First-principles data

## tetragonal Zr₂Pt₂Zn [P4/mbm]
r²SCAN results
interband ε2 (0.5 eV): 71
interband ε2 (0.75 eV): 63
interband ε2 (1 eV): 40
interband ε2 (1.25 eV): 28
interband ε2 (1.5 eV): 22
interband ε2 (2 eV): 15

## NbRuSi [Pnma]
PET-OMat-S (machine-learned potential) results
remark: without LO-TO splitting
highest zone-center phonon: 399 cm-1

## BaY4Si5O17 [P21/m], La on Ba's site
r2SCAN with HSE06 band edges results
emission width at 300 K (hole capture at charge 0): 0.71 eV

## Ruddlesden-Popper Rb₃Cd₂Cl₇, electrons in the conduction band
HSE06 + SOC results
Seebeck coefficient at 900 K (doping 1e+18 per cm³): -543 μV/K
Seebeck coefficient at 900 K (doping 1e+19 per cm³): -346 μV/K
Seebeck coefficient at 900 K (doping 1e+20 per cm³): -156 μV/K